DFT results

| crystal | space group | system | functional | remark | result | observed |
|---|---|---|---|---|---|---|
| C40 tantalum disilicide | - | absolute temperature 300 K | r2SCAN | metallic, and in good metals electrons carry most of the heat; the lattice part leaves out scattering by electrons, so may be too high | electronic part of the thermal conductivity at 300 K derived from the electrical resistivity via the W–F law 25 W/(m K); phonon thermal conductivity 19 W/(m K); isotopically pure lattice thermal conductivity 19 W/(m K); κph with boundary scattering for 100 nm grains 8.3 W/(m K); lattice thermal diffusivity 7.6 mm²/s; heat capacity at constant volume (Cv) 2.50 MJ/(m³ K); anharmonic phonon linewidth as a percentage of phonon frequency (weighted by heat capacity) 0.54 | thermal conductivity 22 W/(m K) (298 K) |
| Cs2Zr3Nb6Sn4C6 | R-3 | - | r2SCAN | - | calculated band gap 0.00 eV | - |